First-principles data

At the HSE level, Ba3Sb2O6 (#2) shows a computed band gap of 3.78 eV.
According to DD-RSH-CAM, As2S2Se (#160) (-1% biaxial strain in the (0001) plane) has a computed band gap of 1.08 eV. Experimentally, unstrained As2S2Se (amorphous) has an optical gap of 1.79 eV (298 K, photon energy where absorption coefficient is about 8 cm-1, optical transmission).
At the r²SCAN+U+rVV10 level, TlAg2MoBr8 (#2) shows a computed band gap of 0.66 eV.
At the HSE level, Ba2Au5Sb3 (#72) shows a computed band gap of 0.00 eV.
At the HSE level, Ge2PbS3 (#164) shows a computed band gap of 0.28 eV.
At the HSE level, CuWO3F2 (#11) (at 8 GPa) (remark: doubtful: the k-points may have missed a band edge, or a crossing of bands) shows a computed band gap of 4.29 eV.
According to HSE06, corrected for spin-orbit coupling, WOCl4 (#79) has a computed band gap of 2.99 eV.
According to SCAN, ordered Sn0.5Ge0.2Si0.3 (#44) (-2.4% biaxial strain in the (100) plane) has a computed band gap of 0.00 eV.
At the HSE level, a random solid solution of GdGaxSc1−xO3 (x = 0.125) (#62) shows a computed band gap of 6.24 eV.
At the GGA-PBEsol level, SnZn4Te5 (#44) shows a computed band gap of 0.77 eV.
At the r²SCAN level, CoIr4Al5 (#123) shows a computed band gap of 0.00 eV.
At the HSE level, FrRb5F6 (#12) shows a computed band gap of 7.19 eV.
According to DD-r²SCANH with spin-orbit coupling, Ba3TiO5 (R3c) has a computed band gap of 5.58 eV.
According to r²SCAN+U, Gd4MgMnCr2O12 (#2) has a computed band gap of 1.39 eV.
According to HSE06+D3(BJ), MoSTe (#8) (+3% uniaxial strain along [010], other dimensions held) has a computed band gap of 1.04 eV.
According to r²SCAN+rVV10, B8O3S6 (#150) has a computed band gap of 3.17 eV.